First-principles data

| Crystal | Space group | Functional | Result |
|---|---|---|---|
| GeHf3O8 | Amm2 | MACE-MPA-0 (machine-learned potential) | unit cell volume 575.2 Å³; number of formula units Z 4; volume per atom 11.98 Å³ |
| ZnSe (zinc(II) selenide) | - | PBEsol | conventional cell volume 178.4 Å³; number of formula units Z 4 |
| Pt7AgGe2 | Cm | HSE06 | volume of the unit cell 324.6 Å³; number of formula units Z 2 |
| CaSrBa2P2O | Cmme | AM05 | volume of the conventional unit cell (28 atoms) 744.4 Å³ |
| Co2PdIrSi2 | P4mm | r²SCAN+rVV10 | volume of the unit cell 74.07 Å³; number of formula units Z 1; volume per atom 12.34 Å³ |
| SbAsTa2O8 | P1 | PET-OMat-S (machine-learned potential) | volume of the conventional unit cell 164.2 Å³; number of atoms in the cell 12; volume per atom 13.69 Å³ |
| ZrTiSi | P-62m | PET-MAD-S 1.6 (machine-learned potential) | cell volume V (Z = 3) 160.4 Å³ |
| ScY2 | C2/m | r2SCAN | unit cell volume (12 atoms) 366.1 Å³; volume per atom 30.51 Å³ |
| Au4Pt | I4/m | r²SCAN+SOC | unit cell volume 168.9 Å³; number of formula units Z 2 |
| B6Sb | R-3m | PET-OMAD-S (machine-learned potential) | cell volume V (hexagonal axes, 42 atoms) 427.9 Å³ |
| Ni2IrCoSi4 | Pm | PW91 | unit cell volume (Z = 1) 102.9 Å³; volume per atom 12.86 Å³ |
| AlCaNO | Pca2_1 | SevenNet-l3i5 (machine-learned potential) | volume of the unit cell 214.7 Å³; number of formula units Z 4; volume per atom 13.42 Å³ |